Computed values

revPBE0 run on Cd₄SSeTe₂ (I4̄2m, No. 121) finished: unit cell volume = 507.0 Å³, number of atoms in the cell = 16, volume per atom = 31.69 Å³
SevenNet-0 (machine-learned potential) run on ordered Sn₀.₂₅Ge₀.₇₅Te (R3̄m, No. 166) finished: unit-cell volume (hexagonal axes, 24 atoms) = 682.5 Å³
DFT-r2SCAN run on BaCr₂Te₄ (barium chromium telluride) (Pmmn, No. 59) finished: volume of the conventional unit cell (Z = 4) = 918.1 Å³
DFT-r2SCAN run on rock-salt BaO (Fm3̄m, No. 225) finished: unit cell volume = 174.1 Å³, number of formula units Z = 4
mBEEF run on LiAs₃O₈ (C2/m, No. 12) (remark: doubtful: it relaxed to a cell whose proportions differ from the given one's by over 8%) finished: cell volume V (24 atoms) = 301.5 Å³, volume per atom = 12.56 Å³
DFT-r2SCAN run on Gd-Fe-Ni compound GdFeNi₄ (Cmmm, No. 65) finished: conventional cell volume (12 atoms) = 165.0 Å³
r2SCAN+U run on MnCrOF₂ (P1, No. 1) finished: conventional cell volume (20 atoms) = 255.0 Å³, volume per atom = 12.75 Å³
rev-vdW-DF2 run on 1T-PtSe₂ (P3̄m1, No. 164) finished: volume of the unit cell = 61.72 Å³, number of atoms in the cell = 3
r2SCAN+rVV10 run on SiP₂ (C2, No. 5) finished: unit cell volume (24 atoms) = 453.1 Å³
DFT-PBEsol run on Au-Ag-Pd-In compound AuAgPd₂In₂ (P3m1, No. 156) finished: cell volume V (Z = 1) = 102.4 Å³
SevenNet-l3i5 (machine-learned potential) run on Hf3N (R-3c) finished: unit cell volume (hexagonal axes) = 418.4 Å³, number of atoms in the cell = 24
DFT-PBEsol run on TiNbN (P4/mmm) finished: cell volume (Z = 3) = 110.1 Å³, volume per atom = 12.23 Å³